DFT results

Compound, Symmetry, Functional, Result
LaGdZn2As2O2, P4mm, r²SCAN, unit cell volume (Z = 1) 146.4 Å³; volume per atom 18.30 Å³
Nb2IrCo5, "Amm2, No. 38", DFT-LDA, unit cell volume 191.8 Å³; number of formula units Z 2